Simulation summary

| Formula | Symmetry | System | Functional | Remark | Result |
|---|---|---|---|---|---|
| AlAu2Cu9 | P-3m1 | - | EAM (force field) | - | lowest q = 0 optical phonon frequency ν_opt (minus sign if imaginary) 53.16 1/cm |
| Cs3TlF4 | R3m | (0001) in-plane biaxial strain of +1% | HSE | - | lowest q = 0 optical phonon frequency ν_opt (minus sign if imaginary) 37.18 1/cm |
| Sc2S2Te | P-3m1 | - | r²SCAN | - | lowest q = 0 optical phonon frequency ν_opt (minus sign if imaginary) 76.37 1/cm; directionally averaged lattice thermal conductivity κ_L at 300 K 1.707 W/m·K; lattice thermal conductivity κ_⊥ (normal to c) at 300 K 1.608 W/m·K; c-axis lattice thermal conductivity at 300 K 1.904 W/m·K; mean κ_lat of the monoisotopic crystal at T = 300 K 1.714 W/m·K |
| Sc2Se3 | P-3m1 | - | rev-vdW-DF2 | - | lowest q = 0 optical phonon frequency ν_opt (minus sign if imaginary) 62.41 1/cm |
| Ti2Mo2C3 | C2/m | biaxially strained by +2.25% in the (001) plane, cell otherwise fixed | r²SCAN | - | lowest q = 0 optical phonon frequency ν_opt (minus sign if imaginary) 173.2 1/cm |
| Cs4TlBr5 | I4 | - | r²SCAN | - | lowest q = 0 optical phonon frequency ν_opt (minus sign if imaginary) 27.19 1/cm; average electronic part of the relative permittivity 2.714; mean long-wavelength refractive index 1.647; birefringence (n_e − n_o) -0.004 |
| TiV2C2 | R-3m | - | SevenNet-l3i5 (machine-learned potential) | - | lowest q = 0 optical phonon frequency ν_opt (minus sign if imaginary) 154.1 1/cm |
| NbPd2 | Immm | (100) in-plane biaxial strain of -3% | r²SCAN | - | lowest q = 0 optical phonon frequency ν_opt (minus sign if imaginary) 143.5 1/cm |
| RaInO6I | P312 | - | GGA-PBEsol | - | lowest q = 0 optical phonon frequency ν_opt (minus sign if imaginary) 78.03 1/cm; average electronic part of the relative permittivity 3.505; mean long-wavelength refractive index 1.872 |
| Sr2Bi2O7 | Imma | biaxially strained by +1% in the (010) plane, cell otherwise fixed | r²SCAN | - | lowest q = 0 optical phonon frequency ν_opt (minus sign if imaginary) 52.11 1/cm |
| PbSi2CGe2 | P3m1 | (11-20) in-plane biaxial strain of +3% | r²SCAN | - | lowest q = 0 optical phonon frequency ν_opt (minus sign if imaginary) 61.34 1/cm |
| TlBiSTe | R3m | - | PET-OMAD-S (machine-learned potential) | - | lowest q = 0 optical phonon frequency ν_opt (minus sign if imaginary) 45.46 1/cm |
| ordered SnS0.25Se0.5Te0.25 | P2/m | using the Pb4SSe2Te cell parameters | GGA-PBEsol | - | lowest q = 0 optical phonon frequency ν_opt (minus sign if imaginary) -89.86 1/cm |
| AgIn4 | R-3m | - | GGA-PBEsol | - | lowest q = 0 optical phonon frequency ν_opt (minus sign if imaginary) 17.54 1/cm |
| niobium subnitride | R-3m | - | HISS | - | lowest q = 0 optical phonon frequency ν_opt (minus sign if imaginary) 139.8 1/cm |
| NbRh | P4/mmm | (100) in-plane biaxial strain of +0.8% | BEEF-vdW | - | lowest q = 0 optical phonon frequency ν_opt (minus sign if imaginary) 146.0 1/cm |
| Ge7C | Cm | - | GGA-PBEsol | - | lowest q = 0 optical phonon frequency ν_opt (minus sign if imaginary) 61.61 1/cm |
| Ti4Fe | I4/m | at p = 12 GPa | HSE | - | lowest q = 0 optical phonon frequency ν_opt (minus sign if imaginary) 87.88 1/cm |
| Ti2S | P6_3/mmc | using the Hf2S cell parameters | HSE | - | lowest q = 0 optical phonon frequency ν_opt (minus sign if imaginary) 102.5 1/cm |
| montroydite (HgO) | Pnma | +2% biaxial strain in the (001) plane, other dimensions held | r2SCAN+D3(BJ) | - | lowest q = 0 optical phonon frequency ν_opt (minus sign if imaginary) 37.06 1/cm |
| Hf4Nb3 | I4/mmm | - | r²SCAN | - | lowest q = 0 optical phonon frequency ν_opt (minus sign if imaginary) 45.72 1/cm |
| ZrGa2-type TiAl2 | - | shear strain of +2.25% between the [100] and [001] directions | HSE | - | lowest q = 0 optical phonon frequency ν_opt (minus sign if imaginary) 223.3 1/cm |
| RaMgBiH | P3m1 | - | r²SCAN | - | lowest q = 0 optical phonon frequency ν_opt (minus sign if imaginary) 66.15 1/cm |
| HfAlC2 | P4/mmm | - | r²SCAN | - | lowest q = 0 optical phonon frequency ν_opt (minus sign if imaginary) 191.7 1/cm |
| ScCuIn | P63/mmc | - | SevenNet-l3i5 (machine-learned potential) | - | lowest q = 0 optical phonon frequency ν_opt (minus sign if imaginary) -75.86 1/cm |
| methane | I-43m | at p = 1 GPa | PET-OMat-S+D3(BJ) (machine-learned potential) | - | lowest q = 0 optical phonon frequency ν_opt (minus sign if imaginary) 221.8 1/cm |
| ordered Sr3Si0.5Ge0.5O | Imm2 | at p = 2 GPa | GGA-PBEsol | - | lowest q = 0 optical phonon frequency ν_opt (minus sign if imaginary) 13.54 1/cm |
| Sc3YAl8 | P3m1 | - | PET-OMat-S (machine-learned potential) | - | lowest q = 0 optical phonon frequency ν_opt (minus sign if imaginary) 131.7 1/cm |
| RhAl3S6 | R-3 | ε = +1.6% along [0001], all other strain components zero | r²SCAN | - | lowest q = 0 optical phonon frequency ν_opt (minus sign if imaginary) 154.2 1/cm; average electronic part of the relative permittivity 9.619; mean long-wavelength refractive index 3.102 |
| BaMn2Sb2 | I4/mmm | - | r²SCAN | not the ground state; doubtful: it relaxed to a cell whose proportions differ from the given one's by over 8% | lowest q = 0 optical phonon frequency ν_opt (minus sign if imaginary) 68.20 1/cm |
| ordered Mg0.75Zn0.25S | R-3m | - | GGA-PBEsol | - | lowest q = 0 optical phonon frequency ν_opt (minus sign if imaginary) 89.56 1/cm; directionally averaged lattice thermal conductivity κ_L at 300 K 2.505 W/m·K; lattice thermal conductivity κ_⊥ (normal to c) at 300 K 2.662 W/m·K; c-axis lattice thermal conductivity at 300 K 2.192 W/m·K; mean κ_lat of the monoisotopic crystal at T = 300 K 2.525 W/m·K |
| Pt2AuCu | P4mm | - | EAM (force field) | - | lowest q = 0 optical phonon frequency ν_opt (minus sign if imaginary) 67.52 1/cm |